Computed values

* Cd2Hg2GeS6 (space group Cc), temperature: 300: hybrid DFT (HSE06) largest eigenvalue of the κl tensor at 300 K (HSE06 + BTE) 1.05 W m-1 K-1, Tr(κL)/3 of the isotope-pure crystal at 300 K from the phonon Boltzmann equation with HSE06 0.89 W m-1 K-1, relative contribution of four-phonon processes to the scattering of heat-carrying modes at 300 K, from the Boltzmann transport equation with HSE06 21.0 %, phonon mean-free-path at a normalised accumulated thermal conductivity of 0.5 at 300 K (Peierls–Boltzmann equation, HSE06) 72.4 nm, lattice thermal conductivity κa at 300 K (Boltzmann transport, HSE06 hybrid functional) 0.93 W m-1 K-1, HSE06-BTE κl ∥ b at 300 K 0.68 W m-1 K-1
* MoCu2O4 (space group P-1), temperature: 300: hybrid DFT (HSE06) largest eigenvalue of the κl tensor at 300 K (HSE06 + BTE) 1.44 W m-1 K-1, Tr(κL)/3 of the isotope-pure crystal at 300 K from the phonon Boltzmann equation with HSE06 1.02 W m-1 K-1, relative contribution of four-phonon processes to the scattering of heat-carrying modes at 300 K, from the Boltzmann transport equation with HSE06 24.0 %, phonon mean-free-path at a normalised accumulated thermal conductivity of 0.5 at 300 K (Peierls–Boltzmann equation, HSE06) 6.6 nm, lattice thermal conductivity κa at 300 K (Boltzmann transport, HSE06 hybrid functional) 1.37 W m-1 K-1, HSE06-BTE κl ∥ b at 300 K 0.66 W m-1 K-1